## Na4LiBr5 (#12)
r2SCAN+rVV10 shifted to the HSE06 gap results
onset of direct absorption at 1 per μm: 5.59 eV
calculated onset above band gap: 0.01 eV
onset of direct absorption at 10 per μm: 6.32 eV
direct absorption at 589 nm: 0.00 per μm
efficiency of an ideal solar cell 0.5 μm thick by direct absorption: 0.0 %

## LaFeAl11 (P-1), neutral Al vacancy (next to 12 Al, 1 Fe and 1 La), 26-atom cell, from the pure elements
DFT-LDA results
remark: doubtful: it includes the strain energy of another functional's geometry
defect formation energy: 1.06 eV

## K8Co3O8 (#12)
r2SCAN+U results
electron density of states mass: 11 m_e
effective density of conduction states at 300 K: 9.1e+20 per cm³
distance to the next conduction band of its spin: 0.24 eV
distance to the conduction bottom of the other spin: 0.55 eV
hole mass: 27 m_e
hole density of states mass: 16 m_e

## LiEuGdS3 (#12)
r2SCAN meta-GGA results
net moment: 0.00 μB/atom